Computed values

1. YbCo2Al9 (P6/mmm), (11-20) surface, no spin: r2SCAN work function 4.11 eV
2. Sc₂Rh₅P₂ (P4/mmm), (100) face, Rh₃P₂-terminated, with Sc₂Rh₂ beneath: r2SCAN work function 4.99 eV
3. W₅Mo (Cmmm), (001) face, W₂Mo-terminated, with 3 W beneath: r2SCAN work function 4.75 eV
4. TiFeAl (Cmcm), (001) face: PBEsol work function 3.60 eV
5. Ta₂WB₂ (P4/mbm), (100) face, 18.2 Å film: AM05 work function 3.83 eV
6. UFe₄Sn₂ (P4₂/mnm), (100) face, 10.6 Å film: r2SCAN (remark: doubtful) work function 4.15 eV
7. Ba4Mn2ScSbO10F (I41md), (100) surface: r2SCAN work function 2.76 eV
8. FeNi5Ge2 (I41/amd), (102) surface: r2SCAN work function 4.84 eV
9. SmBCO (Ba₂SmCu₃O₇), (010) face, Ba₂SmO₃-terminated, with Cu₃O₄ beneath: r2SCAN work function 2.25 eV
10. Mo4Co2C (Fd-3m), (100) surface, ending in Mo2C2 over 2 Co: r2SCAN work function 4.24 eV
11. Y₅N₄ (P3̄m1), (0001) face: r2SCAN work function 3.48 eV
12. InTe-II, (100) face, InTe-terminated, with InTe beneath: r2SCAN+rVV10 work function 4.45 eV